DFT results

## Na3CuO2 (space group #72), temperature: 300
Boltzmann equation in r2SCAN results
r2SCAN direction-averaged lattice thermal conductivity κ_L at room temperature: 3.84 W m-1 K-1
lowest directional κ_L at room temperature (r2SCAN, phonon BTE): 3.55 W m-1 K-1
lattice thermal conductivity anisotropy ratio κ_max/κ_min at room temperature (BTE, r2SCAN): 1.20
mean phonon Γ/ω at room temperature (r2SCAN BTE): 3.14 %
proportion of κ_L due to wave-like phonon tunnelling at room temperature (Boltzmann equation, r2SCAN): 9.57 %

## Ca2Te7O16 (space group #5), temperature: 300
Boltzmann equation in r2SCAN results
r2SCAN direction-averaged lattice thermal conductivity κ_L at room temperature: 0.70 W m-1 K-1
lowest directional κ_L at room temperature (r2SCAN, phonon BTE): 0.57 W m-1 K-1
lattice thermal conductivity anisotropy ratio κ_max/κ_min at room temperature (BTE, r2SCAN): 1.50
mean phonon Γ/ω at room temperature (r2SCAN BTE): 6.51 %
proportion of κ_L due to wave-like phonon tunnelling at room temperature (Boltzmann equation, r2SCAN): 56.45 %